Task: estimate the DFT-HSE06 result for La2SnPbO2 [P4mm].
Answer: volume of the conventional unit cell 142.5 Å³ and number of atoms in the cell 6

Q: What does DFT-PBEsol give for MnNi₂Al₃ [#123]?
A: The volume of the unit cell is 72.07 Å³, the number of atoms in the cell is 6 and the volume per atom is 12.01 Å³.

Q: What does r²SCAN+rVV10 give for Ge₂TeS [#6]?
A: The cell volume V is 100.8 Å³ and the number of formula units Z is 1.

Q: What does DFT-r2SCAN give for Pt5GaAs [P4/mmm]?
A: The volume of the conventional unit cell (Z = 1) is 110.2 Å³ and the volume per atom is 15.74 Å³.

Q: What does GAM give for BaNiSn₂ [#166]?
A: The volume of the unit cell (hexagonal axes) is 346.2 Å³ and the number of formula units Z is 3.

Q: What does DFT-PBEsol give for Li₂Ti₄C₅ [#164]?
A: The volume of the unit cell (Z = 1) is 108.2 Å³ and the volume per atom is 9.840 Å³.

Q: What does r²SCAN+rVV10 give for ZnInGeAs₃ [#8]?
A: The cell volume is 289.8 Å³, the number of formula units Z is 2 and the volume per atom is 24.15 Å³.

Q: What does PET-OMAD-S+D3(BJ) (machine-learned potential) give for ScAlTaVO8 [I-4]?
A: The unit-cell volume (Z = 2) is 233.0 Å³ and the volume per atom is 9.709 Å³.

Q: What does DFT-PBEsol give for NbW₂Mo₅ [#139]?
A: The unit-cell volume (Z = 2) is 250.2 Å³.

Task: estimate the r²SCAN+rVV10 result for Y6MoSb2 [P-62m].
Answer: unit cell volume 249.8 Å³ and number of formula units Z 1

Task: estimate the DFT-PBEsol result for zinc germanium diarsenide (ZnGeAs₂) [#40].
Answer: conventional cell volume (Z = 8) 720.8 Å³ and volume per atom 22.52 Å³

Q: What does DFT-HSE06 give for MoRu₅ [#65]?
A: The conventional cell volume is 163.2 Å³, the number of formula units Z is 2 and the volume per atom is 13.60 Å³.

Task: estimate the MACE-MPA-0 (machine-learned potential) result for stannic oxide (SnO₂) [#152].
Answer: volume of the conventional unit cell (Z = 3) 174.2 Å³

Task: estimate the DFT-HSE06 result for HfZrNi₂GaSb [#43].
Answer: cell volume V (Z = 8) 847.9 Å³

Task: estimate the r²SCAN+rVV10 result for K₃I₆Br [#12].
Answer: unit cell volume 825.4 Å³, number of atoms in the cell 20 and volume per atom 41.27 Å³

Task: estimate the BLYP result for diamond cubic elemental tin.
Answer: volume of the unit cell 317.5 Å³, number of atoms in the cell 8 and volume per atom 39.69 Å³

Q: What does SCAN+rVV10 give for C₂₆H₂₀N₂O₄Se₄ [#15]?
A: The unit cell volume is 2424 Å³ and the number of formula units Z is 4.

Q: What does r²SCAN+rVV10 give for La3Ru2Ge4 [C2/m]?
A: The volume of the unit cell (Z = 2) is 398.3 Å³.

Task: estimate the DFT-r2SCAN result for MgNiRuIn [#216].
Answer: unit cell volume (Z = 4) 240.3 Å³

Q: What does DFT-r2SCAN give for Fe₂Sb [#164]?
A: The cell volume (Z = 6) is 285.3 Å³ and the volume per atom is 15.85 Å³.

Q: What does DFT-HSE06 give for Li3NbO4 [I4/mmm]?
A: The unit-cell volume is 142.1 Å³ and the number of atoms in the cell is 16.

Task: estimate the r²SCAN+rVV10 result for Po(SeO₃)₂ [#147].
Answer: volume of the conventional unit cell 141.3 Å³, number of atoms in the cell 9 and volume per atom 15.70 Å³

Q: What does PET-OMat-S (machine-learned potential) give for La2Se2HI [Pmm2]?
A: The unit cell volume is 173.6 Å³ and the number of atoms in the cell is 6.

Q: What does DFT-r2SCAN give for MoCo₂ [#227]?
A: The unit cell volume (Z = 8) is 296.1 Å³.